{"compound": "Ba2YO4", "space_group": "I4/mmm", "method": "r2SCAN", "elastic constant (C11) [GPa]": 150, "elastic constant (C12) [GPa]": 52.5, "elastic constant (C13) [GPa]": 59.8, "elastic constant (C33) [GPa]": 164, "elastic constant (C44) [GPa]": 35.4, "elastic constant (C66) [GPa]": 41.7}
{"compound": "triclinic AuCu2F8", "space_group": "P-1, triclinic", "method": "r2SCAN+rVV10", "elastic constant (C45) [GPa]": -4.1, "elastic constant (C46) [GPa]": -0.9, "elastic constant (C56) [GPa]": -4.6}
{"compound": "AuBe12", "space_group": "I4/mmm", "method": "r2SCAN", "remark": "elastically unstable", "elastic constant (C11) [GPa]": 275, "elastic constant (C12) [GPa]": 61.4, "elastic constant (C13) [GPa]": 44.5, "elastic constant (C33) [GPa]": 255, "elastic constant (C44) [GPa]": -2.5, "elastic constant (C66) [GPa]": 78.7}
{"compound": "monoclinic PtLa4S7", "space_group": "C2/m, monoclinic", "method": "r2SCAN", "elastic constant (C44) [GPa]": 40.4, "elastic constant (C55) [GPa]": 21.9, "elastic constant (C66) [GPa]": 21.1, "elastic constant (C15) [GPa]": 20.8, "elastic constant (C25) [GPa]": -5.4, "elastic constant (C35) [GPa]": -6.1}
{"compound": "Ta2O3(SeO4)2", "space_group": "R-3m", "method": "r2SCAN+rVV10", "elastic constant (C11) [GPa]": 199, "elastic constant (C12) [GPa]": 69.8, "elastic constant (C13) [GPa]": 36.0, "elastic constant (C33) [GPa]": 53.9, "elastic constant (C44) [GPa]": 41.4, "elastic constant (C14) [GPa]": 13.2}
{"compound": "monoclinic InCa2SbO6", "space_group": "C2/m, monoclinic", "method": "r2SCAN", "elastic constant (C11) [GPa]": 262, "elastic constant (C12) [GPa]": 84.3, "elastic constant (C13) [GPa]": 124, "elastic constant (C22) [GPa]": 265, "elastic constant (C23) [GPa]": 112, "elastic constant (C33) [GPa]": 274}
{"compound": "NiAs-type SnCu", "space_group": "P6_3/mmc, hexagonal", "method": "r2SCAN", "elastic constant (C11) [GPa]": 135, "elastic constant (C12) [GPa]": 82.8, "elastic constant (C13) [GPa]": 51.3, "elastic constant (C33) [GPa]": 166, "elastic constant (C44) [GPa]": 57.4}
{"compound": "Y2RuIr3Ga4", "space_group": "P-4m2", "method": "r2SCAN", "elastic constant (C11) [GPa]": 198, "elastic constant (C12) [GPa]": 97.2, "elastic constant (C13) [GPa]": 133, "elastic constant (C33) [GPa]": 192, "elastic constant (C44) [GPa]": 13.9, "elastic constant (C66) [GPa]": 32.1}